LiCuCl4 in P21/c was studied in r²SCAN+rVV10, where its first-neighbor distance r(Cu–Cl) equals 2.18 angstrom and its first-neighbor distance r(Li–Cl) equals 2.52 angstrom.

Within DFT-r2SCAN, Zr2Ni2Ag in P4/mbm is found to have a NN Ni–Ni separation of 2.51 angstrom, a first-neighbor distance r(Zr–Ni) of 2.62 angstrom and a first-neighbor distance r(Ni–Ag) of 2.80 angstrom.

Within DFT-r2SCAN, La2Cu3Ga4Sn in P-4m2 is found to have a first-neighbor distance r(Cu–Ga) of 2.40 angstrom, a first-neighbor distance r(Ga–Sn) of 2.69 angstrom and a first-neighbor distance r(La–Ga) of 3.25 angstrom.

Sc7Ir2Te2 in Imm2 was studied in DFT-r2SCAN, where its first-neighbor distance r(Sc–Ir) equals 2.66 angstrom and its first-neighbor distance r(Sc–Te) equals 2.92 angstrom.

RaSrCrAmO6 in C2/c was studied in r²SCAN+U, where its first-neighbor distance r(Cr–O) equals 2.00 angstrom, its first-neighbor distance r(Am–O) equals 2.11 angstrom, its first-neighbor distance r(Sr–O) equals 2.78 angstrom and its first-neighbor distance r(Ra–O) equals 2.87 angstrom.

Within DFT-r2SCAN, SrCu4Au3O12 in Im-3 is found to have a first-neighbor distance r(Au–O) of 1.99 angstrom, a first-neighbor distance r(Cu–O) of 1.99 angstrom and a first-neighbor distance r(Sr–O) of 2.65 angstrom.

C11H10CdN2O5 in P-1 was studied in r²SCAN+rVV10, where its first-neighbor distance r(H–O) equals 0.98 angstrom, its first-neighbor distance r(N–H) equals 1.03 angstrom, its first-neighbor distance r(H–C) equals 1.07 angstrom, its first-neighbor distance r(C–O) equals 1.26 angstrom, its first-neighbor distance r(N–C) equals 1.32 angstrom and its NN C–C separation equals 1.37 angstrom.

VFe6Al in P4/mmm was studied in DFT-r2SCAN, where its NN Fe–Fe separation equals 2.49 angstrom, its first-neighbor distance r(V–Fe) equals 2.49 angstrom and its first-neighbor distance r(Fe–Al) equals 2.52 angstrom.

Within DFT-r2SCAN, Cs2SeF6 in P-3m1 is found to have a first-neighbor distance r(Se–F) of 1.95 angstrom and a first-neighbor distance r(Cs–F) of 3.16 angstrom.

LaMg3Ni8 in R3m was studied in DFT-r2SCAN, where its NN Ni–Ni separation equals 2.39 angstrom, its first-neighbor distance r(Mg–Ni) equals 2.71 angstrom and its first-neighbor distance r(La–Ni) equals 2.86 angstrom.

CaCo2GeC in Cmcm was studied in DFT-r2SCAN, where its first-neighbor distance r(Co–C) equals 1.71 angstrom, its first-neighbor distance r(Co–Ge) equals 2.39 angstrom and its first-neighbor distance r(Ca–C) equals 2.62 angstrom.

Within DFT-r2SCAN, Bi4O5F2 in P-1 is found to have a first-neighbor distance r(Bi–O) of 2.08 angstrom and a first-neighbor distance r(Bi–F) of 2.28 angstrom.

Within DFT-r2SCAN, skutterudite TbRu4P12 is found to have a NN P–P separation of 2.30 angstrom, a first-neighbor distance r(Ru–P) of 2.35 angstrom and a first-neighbor distance r(Tb–P) of 3.10 angstrom.

Within DFT-r2SCAN, SrMg2InSi in I4mm is found to have a first-neighbor distance r(In–Si) of 2.66 angstrom, a first-neighbor distance r(Mg–Si) of 2.76 angstrom and a first-neighbor distance r(Sr–Si) of 3.46 angstrom.

Within r²SCAN+U+rVV10, CsMnCl3 in Pm-3m is found to have a first-neighbor distance r(Mn–Cl) of 2.55 angstrom and a first-neighbor distance r(Cs–Cl) of 3.60 angstrom.

Within DFT-r2SCAN, Y2NiPd in P21/m is found to have a NN Ni–Ni separation of 2.64 angstrom, a first-neighbor distance r(Y–Ni) of 2.78 angstrom and a NN Pd–Pd separation of 2.82 angstrom.

V2W2Cr in C2/m was studied in DFT-r2SCAN, where its first-neighbor distance r(V–Cr) equals 2.58 angstrom, its first-neighbor distance r(V–W) equals 2.59 angstrom and its first-neighbor distance r(W–Cr) equals 2.60 angstrom.

Within r²SCAN+U, Na2Cu2B12O21 in C2/c is found to have a first-neighbor distance r(B–O) of 1.35 angstrom, a first-neighbor distance r(Cu–O) of 1.95 angstrom and a first-neighbor distance r(Na–O) of 2.33 angstrom.

Within DFT-r2SCAN, CaAgF6 in C2/m is found to have a first-neighbor distance r(Ag–F) of 1.89 angstrom and a first-neighbor distance r(Ca–F) of 2.36 angstrom.

Within DFT-r2SCAN, Mg2In6Sn in C2/m is found to have a first-neighbor distance r(Mg–Sn) of 3.01 angstrom, a first-neighbor distance r(In–Sn) of 3.10 angstrom and a first-neighbor distance r(Mg–In) of 3.11 angstrom.

BaPb2F6 in C2/m was studied in DFT-r2SCAN, where its first-neighbor distance r(Pb–F) equals 2.33 angstrom and its first-neighbor distance r(Ba–F) equals 2.61 angstrom.

Within DFT-r2SCAN, Au5Ga in P21/m is found to have a first-neighbor distance r(Au–Ga) of 2.61 angstrom.

TlBS2 in R-3m was studied in DFT-r2SCAN, where its first-neighbor distance r(B–S) equals 1.90 angstrom and its first-neighbor distance r(Tl–S) equals 3.05 angstrom.

Within r²SCAN+rVV10, Sr3OSe2 in C2/c is found to have a first-neighbor distance r(Sr–O) of 2.32 angstrom and a first-neighbor distance r(Sr–Se) of 3.10 angstrom.

Within DFT-r2SCAN, LaMg6Zn2 in P4/mmm is found to have a NN Zn–Zn separation of 2.42 angstrom, a first-neighbor distance r(Mg–Zn) of 2.75 angstrom, a NN Mg–Mg separation of 3.14 angstrom and a first-neighbor distance r(La–Zn) of 3.43 angstrom.

Pd3PtZn in C2/c was studied in DFT-r2SCAN, where its first-neighbor distance r(Pd–Zn) equals 2.72 angstrom, its NN Pd–Pd separation equals 2.73 angstrom and its first-neighbor distance r(Pd–Pt) equals 2.73 angstrom.

Within DFT-r2SCAN, CaPdUSe3 in P21/m is found to have a first-neighbor distance r(Pd–Se) of 2.53 angstrom, a first-neighbor distance r(U–Se) of 2.80 angstrom and a first-neighbor distance r(Ca–Pd) of 3.03 angstrom.

Ce3Br7Cl in P3m1 was studied in r²SCAN+rVV10, where its first-neighbor distance r(Ce–Cl) equals 2.90 angstrom and its first-neighbor distance r(Ce–Br) equals 2.95 angstrom.

Within r²SCAN+U, Na2CeNpBr8 in P-1 is found to have a first-neighbor distance r(Np–Br) of 2.86 angstrom, a first-neighbor distance r(Ce–Br) of 2.87 angstrom and a first-neighbor distance r(Na–Br) of 2.94 angstrom.

Within DFT-r2SCAN, AgZn2WO6 in C2/m is found to have a first-neighbor distance r(W–O) of 1.85 angstrom, a first-neighbor distance r(Zn–O) of 1.88 angstrom and a first-neighbor distance r(Ag–O) of 2.14 angstrom.

Ba2Mg6ZnIn in R-3m was studied in DFT-r2SCAN, where its first-neighbor distance r(Mg–Zn) equals 2.61 angstrom, its first-neighbor distance r(Mg–In) equals 2.93 angstrom and its first-neighbor distance r(Ba–Mg) equals 3.84 angstrom.

Within r²SCAN+rVV10, EuCl3·6H2O in P2/c is found to have a first-neighbor distance r(O–H) of 0.97 angstrom, a first-neighbor distance r(H–Cl) of 2.11 angstrom and a first-neighbor distance r(Eu–O) of 2.39 angstrom.